DFT results

In$_3$CuAgAu [C2/m] was studied in PBEsol, where its unit-cell volume equals 465.0 Å³, its number of atoms in the cell equals 24 and its volume per atom equals 19.38 Å³.

Ti$_6$C$_2$O [C2/m] was studied in r²SCAN, where its unit-cell volume (18 atoms) equals 230.8 Å³ and its volume per atom equals 12.82 Å³.

Within SCAN, SrBaAg$_2$Sb$_2$ [P-4m2] is found to have a unit-cell volume of 196.6 Å³ and a number of formula units Z of 1.

ditantalum nitride (Ta$_2$N) [P6$_3$/mmc] was studied in HSEsol, where its unit-cell volume equals 78.55 Å³, its number of formula units Z equals 2 and its volume per atom equals 13.09 Å³.